Simulation summary

monoclinic Cs$_3$BrI$_2$ in C2/m was studied in PBEsol, where its volume of the unit cell equals 1044 Å³ and its number of formula units Z equals 4.
RhAu5 in C2/m was studied in HSE06, where its volume of the unit cell equals 202.2 Å³ and its number of atoms in the cell equals 12.
Within PET-OMAD-S (machine-learned potential), rhombohedral MoWO$_6$ in R3m is found to have a volume of the unit cell (hexagonal axes) of 336.8 Å³ and a number of formula units Z of 3.
cubic RbBTiO$_4$ in F$\bar{4}$3m was studied in PBEsol, where its volume of the unit cell equals 430.4 Å³ and its number of atoms in the cell equals 28.
Within PW91, trigonal GaBAs$_2$ in P3m1 is found to have a volume of the unit cell of 149.6 Å³ and a number of atoms in the cell of 8.
Within LDA, tetragonal SnAl$_2$Se in I$\bar{4}$2d is found to have a volume of the unit cell of 420.1 Å³, a number of formula units Z of 4 and a volume per atom of 26.26 Å³.
Cs2NaP in R3m was studied in r2SCAN+rVV10, where its volume of the unit cell (hexagonal axes, 12 atoms) equals 462.1 Å³.
Within r2SCAN, tetragonal SnTi$_3$H$_2$ in P4$_2$/mmc is found to have a volume of the unit cell of 151.7 Å³, a number of atoms in the cell of 12 and a volume per atom of 12.64 Å³.